Calculated properties

We ran Stillinger-Weber (force field) on Cd3ZnTe3Se (Cm) and found that its cell volume V is 493.6 Å³ and its number of formula units Z is 2.
We ran r²SCAN+rVV10 on Al3V(OH)12 (P1) and found that its cell volume V (Z = 1) is 190.7 Å³ and its volume per atom is 6.810 Å³.
When Lu6CoO12 (R-3) is calculated with r²SCAN, the cell volume V (hexagonal axes) is 697.2 Å³ and the number of formula units Z is 3.
When HgZn3S4 (P-4m2) is calculated with LDA, the cell volume V is 159.0 Å³, the number of formula units Z is 1 and the volume per atom is 19.88 Å³.
We ran PBE+U on Ca2InCoO5 (Cc) and found that its cell volume V (36 atoms) is 477.0 Å³.
When Cd3Te2S (P3m1) is calculated with HSE06, the cell volume V (Z = 1) is 191.3 Å³ and the volume per atom is 31.89 Å³.
We ran r²SCAN on La3Se2SF3 (R32) and found that its cell volume V (hexagonal axes) is 564.9 Å³, its number of formula units Z is 3 and its volume per atom is 20.92 Å³.
We ran r²SCAN+U on Ca2Mo3O8 (P63mc) and found that its cell volume V is 327.6 Å³ and its number of formula units Z is 2.